First-principles data

Sr₂Mg₄Ga₃Al in P4̄m2 / r²SCAN / density 3.45 g/cm³
melt-quenched amorphous Si–Al–O (27 at.% Si, 7.6 at.% Al and 65.4 at.% O) / r²SCAN+rVV10 (remark: a learned potential made the glass) / density 2.358 g/cm³ / Young's modulus 78.571 GPa / mean coordination of the cations 4.014 / mean bond length 1.648 Å / formation energy -2.998 eV/atom
C₁₁H₂₄Cl₆Tl₂Te₂ in P1̄ / HSE06+D3 / density 2.760 g/cm³ / mean distance to the nearest neighbour 1.397 Å / lattice constant a 6.588 Å / lattice constant b 13.14 Å / lattice constant c 14.48 Å / mean distance from the Tl site to its 3 nearest neighbours 2.447 Å
thortveitite-type Ca2As2O7 in C2/m / r²SCAN / density 3.59 g/cm³ / energy above competing phases 9 meV/atom / cohesive energy 4.98 eV/atom
Lu₂Ni₈ZnAu in P4̄m2 / r²SCAN / density 11.33 g/cm³ / mean distance to the nearest neighbour 2.524 Å / lattice constant a 4.820 Å / lattice constant c 6.823 Å / mean distance from the Lu site to its 16 nearest neighbours 2.860 Å
Zr₂BeSi₂As₂ in P4̄m2 / PBEsol / density 5.69 g/cm³ / energy above competing phases -12 meV/atom / states at Fermi level 0.08 per eV per atom
V₃Fe₂Al₂ in R3̄m / r²SCAN / density 5.89 g/cm³
calcium metavanadate (CaV₂O₆) in C2/m / r²SCAN / density 3.10 g/cm³ / energy above competing phases -11 meV/atom / cohesive energy 5.98 eV/atom
Cu6ZrWS8 in F-43m / r²SCAN+rVV10 / density 4.69 g/cm³ / energy above competing phases 60 meV/atom / cohesive energy 4.59 eV/atom
CrGeOS in R3m / r²SCAN+rVV10 / density 4.76 g/cm³
a-TaNi (atomic ratio Ta:Ni = 52:48) / r²SCAN (remark: a learned potential made the glass) / density 13.971 g/cm³ / mean coordination 12.383 / mean bond length 2.750 Å / formation energy -0.097 eV/atom
RuVF6 in P-1 / r²SCAN+U / density 4.47 g/cm³ / energy above competing phases 11 meV/atom